DFT results

Calculations on Ra2ThAu6 (P6/mmm, #191) with DFT-r2SCAN yield a cell volume V of 251.2 Å³, a number of atoms in the cell of 9 and a volume per atom of 27.91 Å³.
With DFT-PBEsol, we obtain for CuAl3As2Se2 (P-4m2, #115) a cell volume V (Z = 1) of 177.0 Å³ and a volume per atom of 22.13 Å³.
With r²SCAN+rVV10, we obtain for Hf(CN2)2 (P21/c) a unit cell volume of 319.5 Å³ and a number of formula units Z of 4.
With DFT-HSE06, we obtain for V3Al (Cmcm, #63) a cell volume V of 216.5 Å³ and a number of atoms in the cell of 16.
Calculations on ZrI2 (P63/mmc) with HSE06+D3 yield a unit cell volume (Z = 2) of 171.7 Å³.
With DFT (LDA), we obtain for InGa3Se4 (P3m1, #156) a cell volume V of 196.0 Å³, a number of formula units Z of 1 and a volume per atom of 24.50 Å³.
With DFT-PBEsol, we obtain for Y2SSe2 (C2/m, #12) a unit-cell volume (Z = 4) of 533.6 Å³.
Calculations on alpha-Ta2C (P-3m1, #164) with DFT-PBEsol yield a volume of the conventional unit cell (3 atoms) of 40.83 Å³.
Calculations on Au2Cu2InBi (I4mm, #107) with DFT-PBEsol yield a conventional cell volume of 222.2 Å³, a number of atoms in the cell of 12 and a volume per atom of 18.51 Å³.
Calculations on cubic perovskite CsPbI3 with DFT (LDA) yield a unit-cell volume (Z = 1) of 232.8 Å³.
Calculations on Co5Ga4Ge (P4/mmm) with DFT-r2SCAN yield a volume of the unit cell of 117.2 Å³ and a number of atoms in the cell of 10.
With RPBE, we obtain for L12 Ni3Al a unit cell volume (Z = 1) of 46.60 Å³.
With r²SCAN+rVV10, we obtain for Cr2RuSb6 (Pmn2_1, #31) a unit cell volume (72 atoms) of 1611 Å³ and a volume per atom of 22.37 Å³.
With PET-MAD-S 1.6 (machine-learned potential), we obtain for MoZrTi2Si4 (Pmmm, #47) a unit-cell volume of 123.0 Å³, a number of formula units Z of 1 and a volume per atom of 15.37 Å³.
With DFT-r2SCAN, we obtain for SrCa3SiGe (Pm) a cell volume of 350.0 Å³ and a number of formula units Z of 2.
With PET-OMAD-S (machine-learned potential), we obtain for ordered K1.75Li0.25S (P-43m, #215) a unit cell volume (12 atoms) of 370.2 Å³ and a volume per atom of 30.85 Å³.
With DFT-HSE06, we obtain for InSiCN (P3m1, #156) a unit-cell volume (4 atoms) of 50.06 Å³.
With DFT-r2SCAN, we obtain for Cu3P (P6_322, #182) a volume of the conventional unit cell (Z = 2) of 111.1 Å³.
Calculations on ordered Hg0.75Cd0.25S0.5Te0.5 (Cm, #8) with DFT-PBEsol yield a conventional cell volume of 476.8 Å³ and a number of atoms in the cell of 16.
Calculations on GeS2 (P4_2/nmc, #137) with r²SCAN+rVV10 yield a volume of the unit cell (Z = 2) of 133.0 Å³.
Calculations on ordered ZnS0.5Te0.5 (I-42d, #122) with DFT (LDA) yield a volume of the conventional unit cell of 367.9 Å³ and a number of atoms in the cell of 16.
Calculations on LaCoNiAs2 (F222, #22) with DFT-HSE06 (remark: doubtful) yield a unit cell volume of 354.0 Å³ and a number of formula units Z of 4.
Calculations on TaNbC (P-3m1) with DFT (LDA) yield a volume of the conventional unit cell of 80.66 Å³ and a number of atoms in the cell of 6.
With PET-OMat-S (machine-learned potential), we obtain for TaCo2Al (P4/mmm, #123) a conventional cell volume of 51.59 Å³, a number of atoms in the cell of 4 and a volume per atom of 12.90 Å³.
Calculations on B2 RhAl (Pm-3m) with DFT-r2SCAN yield a volume of the unit cell (Z = 1) of 26.40 Å³.
Calculations on ScPd2Au (P4/mmm, #123) with DFT-r2SCAN yield a volume of the unit cell (Z = 1) of 64.92 Å³ and a volume per atom of 16.23 Å³.
Calculations on brannerite-type MgV2O6 (C2/m, #12) with r²SCAN+U yield a conventional cell volume of 201.6 Å³ and a number of formula units Z of 2.
Calculations on YCoHfN3 (Pnma, #62) with DFT-r2SCAN yield a cell volume (Z = 4) of 273.8 Å³.
With DFT-r2SCAN, we obtain for Zr3HfCu2 (P4/mmm) a unit cell volume (6 atoms) of 114.4 Å³.
Calculations on CdAt2 (Fdd2) with PET-MAD-S 1.6 (machine-learned potential) yield a unit cell volume of 1050 Å³, a number of formula units Z of 8 and a volume per atom of 43.74 Å³.
With PET-MAD-S 1.6 (machine-learned potential), we obtain for TiPdAlAs (Pmn2_1, #31) a conventional cell volume of 136.1 Å³ and a number of formula units Z of 2.
Calculations on Pd4Se3S5 (R3, #146) with DFT-r2SCAN yield a cell volume (hexagonal axes) of 664.1 Å³ and a number of formula units Z of 3.